Computed values

Within r²SCAN, YIr2B2 in Fddd (remark: has imaginary modes) is found to have a largest imaginary phonon frequency of -10 cm^-1 and a maximum phonon frequency of 837 cm^-1.
Within HSE, AgNb14O36 in Immm is found to have a calculated min. direct gap of 0.49 eV.
hexagonal Ta2Se3S in P-6m2 was studied in r²SCAN+rVV10, where its μ_0M_s equals 0.14 T and its spin polarization at the Fermi level equals -35 %.
Within r²SCAN+rVV10 shifted to the HSE06 gap, monoclinic Rb4AuI2Cl in P2/m is found to have a n(589 nm) at 3° from c of 1.84, a refractive index n_b at 589 nm of 1.85 and an index of refraction at 589 nm approximately perpendicular to the bc-plane of 1.85.
Within rev-vdW-DF2, the (100) monoclinic Cu2HfS3 surface in P2_1/m (slab thickness = 18.1 Å) (remark: doubtful: it includes the strain energy of another functional's geometry) is found to have a surface energy of 0.4 J/m2.
the (110) fcc Ni surface (top layer a half-occupied layer of Ni, then Ni) was studied in r²SCAN, where its WF equals 4.5 eV. When it is measured, the work function is 5.04 eV (fcc, single crystal, (110) face, photoemission).
A neutral missing Sr atom in hexagonal SrAuBi in P6_3/mmc (24-atom supercell) was studied in r²SCAN, where its calculated ε(lowest unoccupied) − ε(highest occupied) equals 0.000 eV.
amorphous Ti-doped Al2O3 (24 cation % Ti) was studied in r²SCAN+rVV10 (remark: a learned potential made the glass; this method failed its lab check; its conductivities tend to be low), where its harmonic (Allen-Feldman) thermal conductivity at 100 K equals 0.547 W/m·K, its harmonic (Allen-Feldman) thermal conductivity at 150 K equals 0.865 W/m·K, its harmonic (Allen-Feldman) thermal conductivity at 200 K equals 1.11 W/m·K, its harmonic (Allen-Feldman) thermal conductivity at 250 K equals 1.29 W/m·K, its harmonic (Allen-Feldman) thermal conductivity at 400 K equals 1.60 W/m·K and its harmonic (Allen-Feldman) thermal conductivity at 500 K equals 1.70 W/m·K.
orthorhombic Ni2CoS4 in Imma was studied in r²SCAN, where its ρλ along the worst axis equals 20.1 ×10⁻¹⁶ Ω m².
Within r²SCAN+SOC, the (10-10) rhombohedral BaIrGa2 surface in R-3m (slab thickness = 12.3 Å) (remark: doubtful: it includes the strain energy of another functional's geometry) is found to have a surface energy of 1.1 J/m2.
the (001) orthorhombic CaFe4O6 surface in Cmcm (top layer CaO, then O, from the bulk band edges) was studied in r²SCAN+U, where its CBM depth below vacuum equals 1.9 eV.
Within r²SCAN+rVV10, rhombohedral NaB6C6N12H30I in R-3 is found to have an elastic modulus c11 of 23.7 GPa, an elastic modulus c12 of 8.8 GPa, an elastic modulus c13 of 13.0 GPa, an elastic modulus c33 of 31.9 GPa, an elastic modulus c44 of 7.5 GPa and an elastic modulus c14 of 0.3 GPa.